First-principles data

1. ZnSnPb5Se7 (R3m, #160), external pressure of 6 GPa: vdW-DF-C09 volume 25 Å³/atom